Simulation summary

## MgCd3F8 (Immm)
DFT (LDA) results
calculated electronic band gap: 3.12 eV

## BaCrS₂ (P4/nmm)
DFT (r2SCAN) results
mean vibrational frequency: 172 cm^-1
θD (from mean phonon frequency): 329 K
widest phononic band gap: 0 cm^-1
zero-point energy (ZPE): 31.9 meV per atom
cV(298 K): 0.367 kJ/(kg K)

## AgIn₂LiTe₄ (Pc)
DFT (r2SCAN) results
theoretical density: 5.25 g/cc
energy relative to competing phases: 4 meV per atom
E_coh: 2.87 eV per atom

## BiMgRh2O6 (R3)
DFT (r2SCAN) results
resistivity–mean free path product along the worst axis: 45.5 ×10⁻¹⁶ Ω m²
transport spin polarization Pt: -12 %

## Mg₃SeTe₃Zn (Cm), +1.5% biaxial strain in the (100) plane, other dimensions held
DFT-PBEsol results
remark: without LO-TO splitting
top zone-centre optical mode: 277 cm^-1

## CrNiO₆Sb (P4₂nm)
r2SCAN+U results
effective hole mass parallel to the ab plane: 1.7 m0

## AlScY₂ (Imm2)
DFT (r2SCAN) results
calculated electronic band gap: 0.00 eV

## copper(I) tetracyanoborate (CuBC₄N₄) (P4̄3m)
DFT (r2SCAN) results
maximum Pockels coefficient r_max: 9.98 pm/V
max. electro-optic FOM (n³r): 55.0 pm/V
largest n³r divided by the dielectric constant along the field: 16.7 pm/V
refr. index: 1.767

## Hg₂Mg₃S₄Se (I4̄m2)
DFT (r2SCAN) results
volume: 24.6 Å³ per atom

## B₆Ti₂Zr (P6/mmm)
DFT (r2SCAN) results
compression modulus: 252 GPa

## Tl4TiS4 (P21/c)
r2SCAN+rVV10 results
electron DOS mass mde: 7.0 m0
electron effective density of states (Nc) at 300 K: 4.7e+20 per cm³
energy separation to the next conduction band: 0.00 eV
hole mass: 3.2 m0
density-of-states mass md* for holes: 5.8 m0
effective valence band density of states (300 K): 3.5e+20 per cm³

## As₃MgRh₄Y₂ (P4̄m2)
DFT (r2SCAN) results
volume: 17.6 Å³ per atom

## interfacial hydrogen interstitial in the ZrB₂(0001)/GaN(0001) contact, 2.85×10¹⁴ per cm²
hybrid DFT (HSE06) results
remark: a lone dopant may differ; an idealized interface; the same calculation in r2SCAN failed its lab check on Si and Ge
electron Schottky barrier height shift, doped minus undoped: -0.33 eV

## MoSTe₃W (P3m1), P atom occupying a S lattice site (next to 3 Mo), 1 in 6
r2SCAN0 results
remark: doubtful
M_tot per cell: 0.500 μ_B
maximum site-projected spin moment: 0.119 μ_B

## monoclinic lithium hexafluorozirconate (P2₁/c)
hybrid DFT (HSE06) results
calculated electronic band gap: 8.61 eV

## SbAlO3 (Cm), on the lattice of SbGaO3
OFR2 results
effective mass of electrons: 0.44 m0